Computed values

Neutral Al on the Cr site (Al_Cr) in TiCrAlC in #187 (cell size N_atoms = 32) was studied in DFT (r2SCAN) (remark: doubtful), where its density of states within about 0.4 eV of the Fermi level equals 0.406 states/eV per atom, its spin polarisation near the Fermi level equals 5.04 %, its net spin moment of the cell equals 5.751 μB and its largest spin moment on one atom equals 1.713 μB.